DFT (r2SCAN) gives LaNaSe2 [#166] an energy to give off solid Se of 3.38 eV per atom and a mass that the first step gives off as Se of 12.3 %.